Computed values

Formula, Space group, Functional, Unit cell volume (32 atoms) [Å³]
ScAl3N4, Cm, LAK, 367.7